Compound & Space group & Method & Result \\
\hline
Bi2NiZr6 & P-62m & r2SCAN meta-GGA & formation energy relative to the convex hull 0.0 meV/atom; cohesive energy 5.26 eV per atom; electronic density of states at the Fermi level N(EF) 0.72 per eV per atom; bare electronic specific heat coefficient γ 15.39 mJ/(mol K²); density 8.53 g/cc; ΔHf (incl. SOC) -0.418 eV per atom \\
In5NiSc & P4/mmm & r2SCAN meta-GGA & formation energy relative to the convex hull 14 meV/atom; cohesive energy 3.26 eV per atom; electronic density of states at the Fermi level N(EF) 0.44 per eV per atom; bare electronic specific heat coefficient γ 7.21 mJ/(mol K²); density 7.58 g/cc \\